Calculated properties

| formula | symmetry | method | remark | formation energy [eV per atom] | measured |
|---|---|---|---|---|---|
| Ga2ZnO4 spinel | - | SCAN | - | -2.0 | - |
| PdRbKO2 | C2/m, #12 | DFT-LDA | doubtful: it includes the strain energy of another functional's geometry | -1.2 | - |
| AlRh4Mg3 | I41/amd, #141 | r²SCAN | - | -0.7 | - |
| CdSiO3 | P21/c, #14 | r²SCAN | - | -2.4 | formation enthalpy = -1189 kJ/mol (monoclinic, 298 K) |
| Zn2Co3B2 | Cmmm, #65 | MACE-MPA-0 (machine-learned potential) | - | -0.2 | - |
| Ga2HgCoSr | P4/mmm, #123 | GGA-PBEsol | - | -0.3 | - |
| TiAsO3 | C2/c, #15 | r2SCAN+U+rVV10 | - | -2.2 | - |
| Ru3Se5F2 | Cm, #8 | r2SCAN+rVV10 | - | -0.8 | - |
| In2La2BaS7 | Pbam, #55 | r²SCAN | - | -1.8 | - |
| KAgAcScSe4 | P2/m | HSE | - | -1.6 | - |
| Ga3PtCa4 | Pmm2, #25 | r²SCAN | - | -0.7 | - |
| Al5Nb | P6322, #182 | PET-MAD-S 1.6 (machine-learned potential) | - | -0.2 | - |